{"compound": "InGa₂ScN₄ (indium gallium scandium nitride)", "space_group": "P3m1, trigonal", "system": "+1% uniaxial strain along [0001]", "method": "GW (G0W0@PBE)", "theoretical smallest direct gap [eV]": 1.915}
{"compound": "cristobalite-type boron phosphate", "system": "+1.5% biaxial strain in the (001) plane", "method": "HSE06@PBE", "theoretical smallest direct gap [eV]": 9.641}